We ran r2SCAN on Lu2Pt2O7 [Fd-3m] and found that its unit cell volume (Z = 8) is 1025 Å³ and its volume per atom is 11.65 Å³. We ran PET-OMat-S (machine-learned potential) on LuPdAs [Pnma] and found that its unit-cell volume is 224.0 Å³, its number of formula units Z is 4 and its volume per atom is 18.67 Å³. When Ga5PAs3Sb [Imm2] is calculated with r²SCAN+D3(BJ)-ATM, the unit cell volume is 461.9 Å³, the number of formula units Z is 2 and the volume per atom is 23.09 Å³. When AlIn3PAs3 [Pm] is calculated with PBEsol, the unit cell volume (8 atoms) is 210.7 Å³ and the volume per atom is 26.33 Å³. We ran r²SCAN+rVV10 on K2FeVS4 [Fddd] and found that its volume of the conventional unit cell (Z = 8) is 1562 Å³. We ran LDA on YSc3AlN5 [R3m] and found that its unit cell volume (hexagonal axes) is 327.6 Å³ and its number of atoms in the cell is 30. When BeCd3Te3S [Cm] is calculated with WC, the conventional cell volume (Z = 2) is 447.3 Å³ and the volume per atom is 27.96 Å³. We ran MACE-MPA-0 (machine-learned potential) on Co3Pt6Ni2Pd [P-1] and found that its unit cell volume is 168.3 Å³, its number of formula units Z is 1 and its volume per atom is 14.03 Å³. When CsSbP2S6 [P3] is calculated with r²SCAN+rVV10, the unit cell volume (10 atoms) is 307.5 Å³. When CoAsTe [Pbca] is calculated with r²SCAN+rVV10, the volume of the unit cell is 431.0 Å³ and the number of formula units Z is 8. When CdGa4Sb4Se [R3m] is calculated with r²SCAN+rVV10, the volume of the unit cell (hexagonal axes, 30 atoms) is 853.5 Å³. We ran r2SCAN on Rb2LuInI6 [Fm-3m] and found that its unit cell volume (40 atoms) is 1960 Å³. When U3Ir2Si4 [P-62m] is calculated with r2SCAN, the volume of the conventional unit cell is 172.4 Å³ and the number of atoms in the cell is 9. When AgIn [P-6m2] is calculated with r2SCAN, the conventional cell volume is 41.23 Å³ and the number of formula units Z is 1. When HfSiO4 [F-43m] is calculated with PBE+rVV10L, the unit-cell volume (Z = 4) is 558.5 Å³. We ran r2SCAN on Cd2Hg3S3Se2 [R3m] and found that its unit cell volume (hexagonal axes) is 817.3 Å³ and its number of formula units Z is 3. We ran LDA on ScAgSe2 [P212121] and found that its unit cell volume (16 atoms) is 328.8 Å³. When Ta2CSi [Pmc21] is calculated with HSE06, the unit cell volume (8 atoms) is 110.9 Å³. We ran LDA on BaCuSn2 [Cmcm] and found that its unit-cell volume is 407.0 Å³ and its number of formula units Z is 4. We ran r2SCAN on Ba2Ta2O7 [Immm] and found that its cell volume (Z = 4) is 656.0 Å³ and its volume per atom is 14.91 Å³. When NaPS [P21/m] is calculated with SCAN, the volume of the unit cell is 132.6 Å³ and the number of atoms in the cell is 6. When NiPd2CuSn4 [C2/m] is calculated with HISS, the unit cell volume is 299.6 Å³, the number of atoms in the cell is 16 and the volume per atom is 18.72 Å³. We ran optPBE-vdW on AuAgIn4 [P4/mmm] and found that its conventional cell volume (Z = 1) is 154.4 Å³ and its volume per atom is 25.73 Å³. When HgAt2 [P42/nmc] is calculated with r²SCAN+D3(BJ), the cell volume (6 atoms) is 262.8 Å³ and the volume per atom is 43.80 Å³.